First-principles data

LiTlCrO4 (P6_3, #173) was studied in r2SCAN meta-GGA, where its calculated direct band gap with SOC equals 2.92 eV.
Na2PbSnS4 (Pmn2_1, #31) was studied in r2SCAN+rVV10, where its calculated direct band gap with SOC equals 2.12 eV.